Pd4Te (space group Fdd2)
functional: r2SCAN meta-GGA
plasma frequency ω$_p$: 3.43 eV
rms Fermi velocity ⟨v_F²⟩^(1/2): 3.34 ×10⁵ m/s
resistivity–mean free path product (ρλ): 15.5 ×10⁻¹⁶ Ω m²
minimum plasma energy ħω_p: 2.92 eV
plasma frequency along the direction where it is highest: 4.13 eV
ρλ product along the best axis: 12.3 ×10⁻¹⁶ Ω m²

RhMoTi$_2$ (space group #123)
functional: r2SCAN meta-GGA
plasma frequency ω$_p$: 5.06 eV
rms Fermi velocity ⟨v_F²⟩^(1/2): 4.87 ×10⁵ m/s
resistivity–mean free path product (ρλ): 10.5 ×10⁻¹⁶ Ω m²
minimum plasma energy ħω_p: 4.61 eV
plasma frequency along the direction where it is highest: 5.86 eV
ρλ product along the best axis: 7.81 ×10⁻¹⁶ Ω m²